Computed values

r2SCAN meta-GGA run on Lu3Au3Sb4 [I-43d, No. 220] finished: incompressibility = 90 GPa
r2SCAN meta-GGA run on MnAmOTe2 [C2/m, No. 12] finished: incompressibility = 58 GPa
r²SCAN+D4 run on BiSbO2S [P21/c, No. 14] finished: incompressibility = 35 GPa
r2SCAN meta-GGA run on NaHSeO4 [P21/c, No. 14] finished: incompressibility = 28 GPa
r2SCAN meta-GGA run on DyCuSi [P63/mmc, No. 194] finished: incompressibility = 103 GPa
r2SCAN meta-GGA run on CoNiSi4 [R-3m, No. 166] finished: incompressibility = 188 GPa
r2SCAN meta-GGA run on CaY4Au5 [P4/mmm, No. 123] finished: incompressibility = 82 GPa
r²SCAN+rVV10 run on Rb2HgSe2 [Ibam] finished: incompressibility = 22 GPa
r2SCAN meta-GGA run on Ni8GaGe2 [Immm, No. 71] finished: incompressibility = 190 GPa
r2SCAN meta-GGA run on Ca2RhIn6 [P-3m1, No. 164] finished: incompressibility = 57 GPa
DFT (PBEsol) run on LiInSSe [I212121] finished: incompressibility = 36 GPa
r2SCAN meta-GGA run on Fe3Ni5Si [P4/mmm, No. 123] finished: incompressibility = 190 GPa